Calculated properties

HSE06+SOC run on Sr3CaO4 (space group Pm-3m), holes finished: Seebeck coefficient at 900 K (doping 1e+18 per cm³) = 893 μV/K, Seebeck coefficient at 900 K (doping 1e+19 per cm³) = 695 μV/K, Seebeck coefficient at 900 K (doping 1e+20 per cm³) = 497 μV/K, Seebeck coefficient at 900 K (doping 1e+21 per cm³) = 305 μV/K
r2SCAN+SOC run on beta-K₂Te₂, electrons (remark: The undoped crystal's own electrons and holes change the coefficient by 10 μV/K or more up to 10¹⁸ per cm³ at 900 K, and the second set's often at heavier doping and lower temperature too. Those values hang on the gap, and on giving electrons and holes the same relaxation time. r2SCAN usually makes a gap too narrow. HSE06 gives these bands a gap of 1.19 eV) finished: Seebeck coefficient at 900 K (doping 1e+18 per cm³) = -384 μV/K, Seebeck coefficient at 900 K (doping 1e+19 per cm³) = -350 μV/K, Seebeck coefficient at 900 K (doping 1e+20 per cm³) = -172 μV/K
r2SCAN+SOC run on KLaSi(CN₂)₄ (space group P2₁2₁2, no. 18), holes finished: Seebeck coefficient at 900 K (doping 1e+18 per cm³) = 772 μV/K, Seebeck coefficient at 900 K (doping 1e+19 per cm³) = 573 μV/K, Seebeck coefficient at 900 K (doping 1e+20 per cm³) = 375 μV/K, Seebeck coefficient at 900 K (doping 1e+21 per cm³) = 174 μV/K
r2SCAN+SOC run on beta1-NiZn, electrons (remark: The undoped crystal's own electrons and holes change the coefficient by 10 μV/K or more up to 10²¹ per cm³ at 300 K, up to 10²¹ at 600 K and up to 10²¹ at 900 K, and the second set's often at heavier doping and lower temperature too. Those values hang on the overlap, and on giving electrons and holes the same relaxation time) finished: Seebeck coefficient at 900 K (doping 1e+18 per cm³) = -10 μV/K, Seebeck coefficient at 900 K (doping 1e+19 per cm³) = -10 μV/K, Seebeck coefficient at 900 K (doping 1e+20 per cm³) = -10 μV/K, Seebeck coefficient at 900 K (doping 1e+21 per cm³) = -11 μV/K
r2SCAN+SOC run on Cu3TaTe2Se2 (space group Cmm2), electrons (remark: The undoped crystal's own electrons and holes change the coefficient by 10 μV/K or more up to 10¹⁸ per cm³ at 900 K, and the second set's often at heavier doping and lower temperature too. Those values hang on the gap, and on giving electrons and holes the same relaxation time. r2SCAN usually makes a gap too narrow. HSE06 gives these bands a gap of 1.73 eV) finished: Seebeck coefficient at 900 K (doping 1e+18 per cm³) = -722 μV/K, Seebeck coefficient at 900 K (doping 1e+19 per cm³) = -536 μV/K, Seebeck coefficient at 900 K (doping 1e+20 per cm³) = -339 μV/K, Seebeck coefficient at 900 K (doping 1e+21 per cm³) = -147 μV/K
r2SCAN+SOC run on α-NaOH (space group Cmcm, no. 63), electrons finished: Seebeck coefficient at 900 K (doping 1e+18 per cm³) = -550 μV/K, Seebeck coefficient at 900 K (doping 1e+19 per cm³) = -353 μV/K, Seebeck coefficient at 900 K (doping 1e+20 per cm³) = -169 μV/K
r2SCAN+SOC run on AgInW₂O₈ (space group P2/c, no. 13), electrons finished: Seebeck coefficient at 900 K (doping 1e+18 per cm³) = -817 μV/K, Seebeck coefficient at 900 K (doping 1e+19 per cm³) = -618 μV/K, Seebeck coefficient at 900 K (doping 1e+20 per cm³) = -420 μV/K, Seebeck coefficient at 900 K (doping 1e+21 per cm³) = -220 μV/K
HSE06+SOC run on SrCa3Ti4O12 (space group Pm), holes finished: Seebeck coefficient at 900 K (doping 1e+18 per cm³) = 879 μV/K, Seebeck coefficient at 900 K (doping 1e+19 per cm³) = 681 μV/K, Seebeck coefficient at 900 K (doping 1e+20 per cm³) = 482 μV/K, Seebeck coefficient at 900 K (doping 1e+21 per cm³) = 287 μV/K
r2SCAN+SOC run on YNbPt2Sn2 (space group Pmn21), holes (remark: The undoped crystal's own electrons and holes change the coefficient by 10 μV/K or more up to 10¹⁸ per cm³ at 600 K and up to 10¹⁹ at 900 K, and the second set's often at heavier doping and lower temperature too. Those values, of which some even have their sign reversed, hang on the gap, and on giving electrons and holes the same relaxation time. HSE06 gives these bands a gap of 0.93 eV) finished: Seebeck coefficient at 900 K (doping 1e+18 per cm³) = -29 μV/K, Seebeck coefficient at 900 K (doping 1e+19 per cm³) = 267 μV/K, Seebeck coefficient at 900 K (doping 1e+20 per cm³) = 285 μV/K, Seebeck coefficient at 900 K (doping 1e+21 per cm³) = 122 μV/K
HSE06+SOC run on MgZnSe₂ (space group Pmn2₁, no. 31), electrons finished: Seebeck coefficient at 900 K (doping 1e+18 per cm³) = -415 μV/K, Seebeck coefficient at 900 K (doping 1e+19 per cm³) = -224 μV/K, Seebeck coefficient at 900 K (doping 1e+20 per cm³) = -79 μV/K
r2SCAN+SOC run on Ag₂TeF₆ (space group P4₂/mnm, no. 136), holes finished: Seebeck coefficient at 900 K (doping 1e+18 per cm³) = 771 μV/K, Seebeck coefficient at 900 K (doping 1e+19 per cm³) = 573 μV/K, Seebeck coefficient at 900 K (doping 1e+20 per cm³) = 374 μV/K, Seebeck coefficient at 900 K (doping 1e+21 per cm³) = 173 μV/K
r2SCAN+SOC run on Na₂Sb₂(C₂O₄)F₆ (space group C2/c, no. 15), electrons (remark: The electrons are so heavy that they may hop rather than move in bands, which the calculation assumes) finished: Seebeck coefficient at 900 K (doping 1e+18 per cm³) = -768 μV/K, Seebeck coefficient at 900 K (doping 1e+19 per cm³) = -570 μV/K, Seebeck coefficient at 900 K (doping 1e+20 per cm³) = -371 μV/K, Seebeck coefficient at 900 K (doping 1e+21 per cm³) = -168 μV/K
HSE06+SOC run on Al₃O₃N (space group Pnma, no. 62), holes finished: Seebeck coefficient at 900 K (doping 1e+18 per cm³) = 763 μV/K, Seebeck coefficient at 900 K (doping 1e+19 per cm³) = 565 μV/K, Seebeck coefficient at 900 K (doping 1e+20 per cm³) = 368 μV/K, Seebeck coefficient at 900 K (doping 1e+21 per cm³) = 180 μV/K
HSE06+SOC run on Cu3PS4 (space group Pmn21), electrons finished: Seebeck coefficient at 900 K (doping 1e+18 per cm³) = -737 μV/K, Seebeck coefficient at 900 K (doping 1e+19 per cm³) = -539 μV/K, Seebeck coefficient at 900 K (doping 1e+20 per cm³) = -342 μV/K, Seebeck coefficient at 900 K (doping 1e+21 per cm³) = -152 μV/K
HSE06+SOC run on Rb₂NaRhF₆ (space group Fm3̄m, no. 225), electrons finished: Seebeck coefficient at 900 K (doping 1e+18 per cm³) = -791 μV/K, Seebeck coefficient at 900 K (doping 1e+19 per cm³) = -593 μV/K, Seebeck coefficient at 900 K (doping 1e+20 per cm³) = -394 μV/K, Seebeck coefficient at 900 K (doping 1e+21 per cm³) = -197 μV/K
r2SCAN+SOC run on Pd₂OF₂ (space group I4₁/amd, no. 141), electrons (remark: The undoped crystal's own electrons and holes change the coefficient by 10 μV/K or more up to 10¹⁸ per cm³ at 900 K, and the second set's often at heavier doping and lower temperature too. Those values hang on the gap, and on giving electrons and holes the same relaxation time. r2SCAN usually makes a gap too narrow. HSE06 gives these bands a gap of 2.87 eV) finished: Seebeck coefficient at 900 K (doping 1e+18 per cm³) = -565 μV/K, Seebeck coefficient at 900 K (doping 1e+19 per cm³) = -586 μV/K, Seebeck coefficient at 900 K (doping 1e+20 per cm³) = -395 μV/K, Seebeck coefficient at 900 K (doping 1e+21 per cm³) = -193 μV/K
r2SCAN+SOC run on C6H8Cl2N2O2Zn (space group Pc), holes (remark: The holes are so heavy that they may hop rather than move in bands, which the calculation assumes) finished: Seebeck coefficient at 900 K (doping 1e+18 per cm³) = 780 μV/K, Seebeck coefficient at 900 K (doping 1e+19 per cm³) = 582 μV/K, Seebeck coefficient at 900 K (doping 1e+20 per cm³) = 382 μV/K, Seebeck coefficient at 900 K (doping 1e+21 per cm³) = 176 μV/K
r2SCAN+SOC run on tungstenite (WS₂) (space group P6₃/mmc, no. 194), holes (remark: The undoped crystal's own electrons and holes change the coefficient by 10 μV/K or more up to 10¹⁸ per cm³ at 900 K, and the second set's often at heavier doping and lower temperature too. Those values hang on the gap, and on giving electrons and holes the same relaxation time. r2SCAN usually makes a gap too narrow. HSE06 gives these bands a gap of 1.51 eV) finished: Seebeck coefficient at 900 K (doping 1e+18 per cm³) = 551 μV/K, Seebeck coefficient at 900 K (doping 1e+19 per cm³) = 390 μV/K, Seebeck coefficient at 900 K (doping 1e+20 per cm³) = 204 μV/K, Seebeck coefficient at 900 K (doping 1e+21 per cm³) = 83 μV/K
r2SCAN+SOC run on Sr2WO5 (space group Pnma), electrons finished: Seebeck coefficient at 900 K (doping 1e+18 per cm³) = -745 μV/K, Seebeck coefficient at 900 K (doping 1e+19 per cm³) = -546 μV/K, Seebeck coefficient at 900 K (doping 1e+20 per cm³) = -347 μV/K, Seebeck coefficient at 900 K (doping 1e+21 per cm³) = -140 μV/K
r2SCAN+SOC run on Bi₂O₂S (space group P3̄m1, no. 164), electrons finished: Seebeck coefficient at 900 K (doping 1e+18 per cm³) = -725 μV/K, Seebeck coefficient at 900 K (doping 1e+19 per cm³) = -528 μV/K, Seebeck coefficient at 900 K (doping 1e+20 per cm³) = -337 μV/K, Seebeck coefficient at 900 K (doping 1e+21 per cm³) = -166 μV/K
r2SCAN+SOC run on double perovskite NaLa₂TaO₆, electrons finished: Seebeck coefficient at 900 K (doping 1e+18 per cm³) = -795 μV/K, Seebeck coefficient at 900 K (doping 1e+19 per cm³) = -597 μV/K, Seebeck coefficient at 900 K (doping 1e+20 per cm³) = -398 μV/K, Seebeck coefficient at 900 K (doping 1e+21 per cm³) = -200 μV/K
HSE06+SOC run on BaCa2S3 (space group P-3m1), electrons finished: Seebeck coefficient at 900 K (doping 1e+18 per cm³) = -644 μV/K, Seebeck coefficient at 900 K (doping 1e+19 per cm³) = -446 μV/K, Seebeck coefficient at 900 K (doping 1e+20 per cm³) = -252 μV/K, Seebeck coefficient at 900 K (doping 1e+21 per cm³) = -88 μV/K
HSE06+SOC run on HgInPSe (space group R3m, no. 160), electrons finished: Seebeck coefficient at 900 K (doping 1e+18 per cm³) = -264 μV/K, Seebeck coefficient at 900 K (doping 1e+19 per cm³) = -129 μV/K
r2SCAN+SOC run on Sr₃Se₂S (space group Immm, no. 71), holes finished: Seebeck coefficient at 900 K (doping 1e+18 per cm³) = 679 μV/K, Seebeck coefficient at 900 K (doping 1e+19 per cm³) = 482 μV/K, Seebeck coefficient at 900 K (doping 1e+20 per cm³) = 289 μV/K, Seebeck coefficient at 900 K (doping 1e+21 per cm³) = 133 μV/K